crystal	symmetry	case	functional	result
strontium aluminum tantalate	Fm-3m	in the Ba2AlTaO6 lattice	HSE06+BSE	electron–hole binding energy of the lowest direct excitonic state 0.819 eV; BSE refractive index at 589 nm 2.140
Bi7Ga16MoS32	I4	-	r2SCAN	calculated density 4.47 g/cc; energy above the convex hull of competing phases 36 meV atom⁻¹; cohesive energy 3.58 eV/atom